r2SCAN+rVV10 run on Tl2Ac2US6 in C2/m finished: formation enthalpy = -1.70 eV per atom